With DFT-PBEsol, we obtain for LiHgBO3 (space group P-1) a formation energy of -1.63 eV/atom.
With DFT-PBEsol, we obtain for ordered PtIn1.5Al0.5 (space group No. 122) a formation energy of -0.54 eV/atom.
Calculations on YVO3 (space group Pnma) with hybrid DFT (HSE06) yield a formation energy of -3.28 eV/atom.
With r2SCAN+rVV10, we obtain for BaUOsO7 (space group Cmcm) a formation energy of -2.45 eV/atom.
With r2SCAN+D4, we obtain for C4CuN3 (space group No. 31) a formation energy of 0.47 eV/atom.
With DFT (r2SCAN), we obtain for LaAcUO6 (space group P3m1) a formation energy of -3.64 eV/atom.
Calculations on KNaSn (space group No. 194) with DFT-PBEsol yield a formation energy of -0.07 eV/atom.
Calculations on Cu2AlBS4 (space group Pmn21) with DFT-PBE yield a formation energy of -0.56 eV/atom.
With MACE-MPA-0 (machine-learned potential), we obtain for Si4TaW (space group No. 123) a formation energy of -0.38 eV/atom.
With MACE-MPA-0 (machine-learned potential), we obtain for NaLiS3 (space group Cmc21) a formation energy of -0.69 eV/atom.
With DFT-PBE, we obtain for AuS2Sc (space group No. 166) a formation energy of -1.22 eV/atom.
With DFT (r2SCAN), we obtain for Ba4O9Ta2 (space group No. 150) (non-spin-polarized) a formation energy of -3.21 eV/atom.
Calculations on Mn2O3 (space group R-3) with DFT (r2SCAN) yield a formation energy of -2.07 eV/atom. Measurements on Mn2O3 (bixbyite, Ia-3) find a formation enthalpy of -959 kJ/mol (298 K).
Calculations on antiperovskite CInTi3 with PBEsol+SOC yield a formation energy of -0.63 eV/atom.
With DFT (r2SCAN), we obtain for CCa4Mn4Si3 (space group No. 99) a formation energy of -0.33 eV/atom.
With DFT-PBEsol, we obtain for CN2Nb2Ta (space group No. 156) a formation energy of -1.00 eV/atom.
Calculations on AlCaCsF6 (space group No. 216) with DFT-PBE yield a formation energy of -3.47 eV/atom.
With DFT-PBE, we obtain for Cr2OSe (space group No. 115) (ferromagnetic order) (remark: doubtful: it includes the strain energy of another functional's geometry) a formation energy of -0.64 eV/atom.
Calculations on AuH2Zr2 (space group No. 139) with DFT (r2SCAN) yield a formation energy of -0.57 eV/atom.
Calculations on CaCd2Li6O6 (space group No. 148) with DFT (r2SCAN) yield a formation energy of -1.95 eV/atom.
With r2SCAN+rVV10, we obtain for KLi2S4V (space group No. 121) a formation energy of -1.28 eV/atom.
Calculations on ordered Ba0.5Sr0.5HfO3 (space group No. 44) with r2SCAN+rVV10 yield a formation energy of -3.71 eV/atom.
With r2SCAN+rVV10, we obtain for CaTiSiO5 (space group C2/c) a formation energy of -3.38 eV/atom. When CaTiSiO5 (sphene) is measured, the formation enthalpy is -2603 kJ/mol (298.15 K).
Calculations on KLaCdO3 (space group R3m) with DFT (r2SCAN) yield a formation energy of -2.30 eV/atom.
Calculations on Rb3Y2H8 (space group I4/mmm) with DFT-PBE yield a formation energy of -0.34 eV/atom.
Calculations on BSi2W5 (space group No. 140) with DFT (r2SCAN) yield a formation energy of -0.15 eV/atom.
Calculations on BeCo2V (space group No. 225) with DFT (r2SCAN) yield a formation energy of -0.27 eV/atom.
With DFT-PBEsol, we obtain for AgLaPb (space group No. 186) a formation energy of -0.52 eV/atom.
Calculations on B13Li3N14 (space group No. 4) with r2SCANh yield a formation energy of -1.27 eV/atom.
Calculations on Be4Br3F5 (space group No. 1) with hybrid DFT (HSE06) yield a formation energy of -2.53 eV/atom.
With SevenNet-l3i5 (machine-learned potential), we obtain for C2NTaZr2 (space group No. 164) a formation energy of -1.14 eV/atom.
With HSEsol, we obtain for ordered Mg0.75Cd0.25Se (space group No. 121) a formation energy of -1.24 eV/atom.